Y5Ir4Ge10 [P4/mbm] by r²SCAN → calculated E_gap 0.00 eV [lab value: band gap 0 eV (tP38 (Co4Sc5Si10 type), a metal, no gap)]
YVPt2Sn2 [Pmn21] by r²SCAN → CBM effective mass 1.40 m_0
SiC [P3m1], +0.75% shear strain between [11-20] and [0001] by GGA-PBEsol → absorption edge at α = 10 μm⁻¹ 4.485 eV, spectral reflectance at 589 nm 23.00 %, index of refraction at 589 nm 2.843, absorption index k at 589 nm 0.000, index of refraction at 193 nm 4.027, absorption index k at 193 nm 2.064 [lab value: unstrained SiC (α, wurtzite, P63mc): refractive index 2.65 (300 K)]
Sr2Ag2Zn15 [R-3m] by r²SCAN → elastic stiffness constant C11 134 GPa, elastic stiffness constant C12 47.3 GPa, elastic stiffness constant C13 41.4 GPa, elastic stiffness constant C33 134 GPa, elastic stiffness constant C44 32.4 GPa, elastic stiffness constant C14 -0.2 GPa
glassy Si–O (33.3 at.% Si and 66.7 at.% O), Ba(Si) defect by HSE (remark: this method failed its lab check; a learned potential made the glass; HSE06 spreads holes too much in silica) → standard deviation of the (-1/-2) trap level above E_V among sites 0.42 eV
La6TcI10 [P-1] by r²SCAN+rVV10 → average volume per atom 41.6 Å3/atom
Mn6FeCo5 (001) surface [Immm], 17.8 Å thick film by GGA-PBEsol → average DOS within approximately ±0.2 eV of the Fermi level 1.012 states/eV per atom, degree of spin polarisation around E_F 55.22 %, largest on-site spin moment 3.119 μ_B
NaLi2IrCl8 [P-1] by r²SCAN+rVV10 → hole effective mass along a direction 5° from [1−11] 4.5 m_0, hole effective mass along a direction 6° from [1−1−1] 5.6 m_0, hole effective mass along a direction 21° from [110] 13 m_0
K3Cd2SbO6 [C2/m], O vacancy, site 4i at 0.27 0 0.69 by r²SCAN with HSE06 band edges (remark: further charges may be stable) → unpaired electron count at charge +2 0.00, unpaired electron count at charge +1 1, unpaired electron count at charge 0 0.00
delafossite LaCuO2, H(i) defect, under the most favorable growth conditions for the defect by r²SCAN with HSE06 band edges (remark: further charges may be stable) → defect formation energy ΔH_D,q (q = +1, E_F = E_V) -0.15 eV, defect formation energy ΔH_D,q (q = 0, E_F = E_V) 1.84 eV, defect formation energy ΔH_D,q (q = -1, E_F = E_V) 4.20 eV
ZrTi2C3 [I4/mmm], (110) surface, 6.7 Å film by PET-MAD-S 1.6 (machine-learned potential) → surface formation energy 1.81 J/m2
SrZrxTi1−xO3 (x = 0.25)/KTaO3, coherently strained to (001)-oriented KTaO3 by a dielectric-dependent hybrid + spin-orbit coupling (remark: this method failed a lab check: barrier for electrons) → ΔE_c (KTaO3 relative to SrZr0.25Ti0.75O3) -0.013 eV
cubic C(110) with a PbSe(110) overlayer by r²SCAN+rVV10 with HSE06 band edges → ΔE_v (PbSe relative to C) 1.27 eV
Zr2NbAu [P4/mmm] by r²SCAN → plasma energy 5.12 eV, Fermi-surface rms average of v_F 4.63 ×10⁵ m/s, product of electrical resistivity ρ and carrier mean free path λ 9.07 ×10⁻¹⁶ Ω m², minimum unscreened plasma frequency 4.67 eV, ω_p,max 5.33 eV, ρλ product along the best axis 8.32 ×10⁻¹⁶ Ω m²
CsRbSn2F6 [Pm], on the lattice of CsRbGe2F6 by PET-MAD-S 1.6 (machine-learned potential) (remark: without LO-TO splitting) → highest phonon wavenumber at q = 0 (without LO–TO splitting) 516 cm^-1
delta-NiIn [Pm-3m] by r²SCAN → Ni–In nearest-neighbor distance 2.70 Å
CaPt2Ge2 [I4/mmm] by GGA-PBEsol → lowest optical phonon frequency at Γ (imaginary shown as negative) 28.73 cm^-1
sapphire (Al2O3), C(Al)-La(Al) associate by PBE0 (remark: C_Al–La_Al(-3) has rearranged away from the named sites; C_Al–La_Al(-4) has rearranged away from the named sites; the host may rearrange around C_Al–La_Al(-4); C_Al–La_Al(-4) may not be converged) → transition level (−4/−3) above E_v 6.87 eV
RhIrCuSi [F-43m] by r²SCAN → E_f -0.47 eV/atom
Zn3SiSe2F6 [P-3m1], on the lattice of Zn3SiS2F6 by HSE06+D3 → calculated E_gap 4.24 eV
La3MgAlS7 [P63], hole self-trapping by r²SCAN (remark: no self-trapped carrier was found) → E_trap 0.00 eV
Ta2Pb [I4/mmm], under biaxial strain of -2.4% in the (110) plane by GGA-PBEsol → lowest optical phonon frequency at Γ (imaginary shown as negative) 117.1 cm^-1
antiperovskite Sc3InN, -3.6% axial strain along [110] at fixed cross-section by r²SCAN+SOC → average DOS within approximately ±0.2 eV of the Fermi level 0.452 states/eV per atom, E_strain 17.96 meV atom⁻¹, uniaxial stress (+ tensile, − compressive) -9.480 GPa
TiV2O7 [Pa-3] by r²SCAN+U → average volume per atom 15.8 Å3/atom
FePd2Cu [Fmmm] by GGA-PBEsol → total magnetic moment per atom 0.94 Bohr magnetons per atom
NaYS2 [R-3m], calculated at 300 K by r²SCAN → κ_ph 4.7 W m⁻¹ K⁻¹, lattice thermal conductivity without isotope scattering 4.7 W m⁻¹ K⁻¹, lattice thermal conductivity κ_L for 100 nm grains 3.6 W m⁻¹ K⁻¹, phonon thermal diffusivity D_ph 2.8 mm²/s, C_V 1.70 MJ/(m³ K), heat-capacity-weighted anharmonic linewidth (% of frequency) 1.6
alpha-BeSO4 by r²SCAN → principal EFG component V_zz at the Be site -0.028 ×10²¹ V/m², electric field gradient asymmetry η at the beryllium nucleus 0.00, Be quadrupolar coupling constant C_Q (absolute value) 0.036 MHz, highest-frequency Be NQR line 0.018 MHz, principal EFG component V_zz at the S site -0.72 ×10²¹ V/m², electric field gradient asymmetry η at the sulfur nucleus 0.00
ZnBeGe2N4 (101) surface [I-4], terminated by a half-occupied layer of Zn, with N beneath, from the bulk band edges by r²SCAN → E_vac − E_VBM 6.13 eV
NaPb2LaBr8 [P2/m] by r²SCAN+rVV10 → average volume per atom 35.1 Å3/atom
BSe [Fmm2] by vdW-DF-C09 → average volume per atom 16.7 Å3/atom
Cd3Zn2S4Se [R3m] by BEEF-vdW → average volume per atom 24.8 Å3/atom
Au4Ga4Se7Te [P3m1], lattice parameters set to In4Ga4Se7Te values by HSE06+D3(BJ) → average DOS within approximately ±0.4 eV of the Fermi level 0.446 states/eV per atom